DFT results

When hexagonal La10 O3 Si8 (space group P6/mmm) is calculated with r2SCAN, the unit cell volume (21 atoms) is 488.7 Å³.
We ran rev-vdW-DF2 on GeSb2Te4 (space group R3m) and found that its cell volume V (hexagonal axes) is 675.1 Å³ and its number of formula units Z is 3.
We ran r2SCAN on monoclinic O7 Pb1 Ti3 (space group P2$_1$/m) and found that its volume of the conventional unit cell is 267.7 Å³, its number of formula units Z is 2 and its volume per atom is 12.17 Å³.
When Cs4Au2PBi (space group Amm2) is calculated with optB88-vdW, the volume of the unit cell (16 atoms) is 648.9 Å³.